First-principles data

## SrBi2O4 [C2/m]
HSE06+D3(BJ) results
conventional cell volume: 481.1 Å³
number of atoms in the cell: 28
volume per atom: 17.18 Å³

## Ga3AsP2 [Cmc2_1]
GGA-PBEsol results
volume of the unit cell (24 atoms): 500.9 Å³
volume per atom: 20.87 Å³

## Ba9PbBi16O34 [P1]
r²SCAN results
conventional cell volume (Z = 1): 1154 Å³
volume per atom: 19.24 Å³

## Mn5Fe [Amm2]
MEAM (force field) results
unit cell volume: 147.9 Å³
number of formula units Z: 2
volume per atom: 12.33 Å³

## Sr2Cu2OSeF2 [P4mm]
SevenNet-l3i5 (machine-learned potential) results
volume of the unit cell (Z = 1): 130.9 Å³

## Sr6CN2S [P4/mmm]
GGA-PBEsol results
unit cell volume: 245.5 Å³
number of formula units Z: 1
volume per atom: 24.55 Å³

## Cu11O6 [C2/m]
r²SCAN results
conventional cell volume (34 atoms): 437.2 Å³

## CaMgB8 [Pmn2_1]
vdW-DF2 results
cell volume V (Z = 2): 191.7 Å³

## DyAgSi [P-62m]
r²SCAN results
conventional cell volume (9 atoms): 181.2 Å³
volume per atom: 20.13 Å³

## beta-sodium metavanadate [Pnma]
r²SCAN results
volume of the unit cell: 273.6 Å³
number of atoms in the cell: 20

## Zr2V2W3 [R-3m]
r2SCAN+D3(BJ) results
volume of the conventional unit cell (hexagonal axes, 21 atoms): 344.2 Å³

## boron nitride [Fmm2]
LDA results
unit cell volume (8 atoms): 70.70 Å³

## Li2CaH4 [Pnma]
r²SCAN results
cell volume (Z = 4): 289.0 Å³

## RaTcF6 [R-3m]
r²SCAN results
conventional cell volume (hexagonal axes): 383.8 Å³
number of formula units Z: 3

## Ba2GeO3 [P2_1/c]
r²SCAN results
cell volume (Z = 4): 450.5 Å³
volume per atom: 18.77 Å³

## Au2CdGeTe4 [Pmm2]
GGA-PBEsol results
volume of the conventional unit cell: 247.9 Å³
number of atoms in the cell: 8
volume per atom: 30.98 Å³

## WFe4CoAl4 [P4/mmm]
r²SCAN results
unit cell volume (Z = 2): 234.0 Å³

## SrMgO4 [P21/c]
GGA-PBEsol results
volume of the conventional unit cell (12 atoms): 142.5 Å³

## AgCd7Sn8Sb8As8 [P1]
r2SCAN+rVV10 results
unit cell volume: 985.3 Å³
number of formula units Z: 1

## AuScTe2 [I-42d]
GGA-PBEsol results
unit cell volume (Z = 4): 513.2 Å³

## Li2RaGeSe4 [I-42m]
PET-MAD-S 1.6 (machine-learned potential) results
unit-cell volume: 438.6 Å³
number of atoms in the cell: 16

## BiAsS3 [Pnma]
r2SCAN+rVV10 results
unit cell volume: 469.6 Å³
number of atoms in the cell: 20

## Hf3SnO8 [Amm2]
MACE-MPA-0 (machine-learned potential) results
unit cell volume: 273.7 Å³
number of atoms in the cell: 24
volume per atom: 11.41 Å³

## SbAs3N4O4 [P1]
GGA-PBEsol results
cell volume: 195.2 Å³
number of atoms in the cell: 12
volume per atom: 16.26 Å³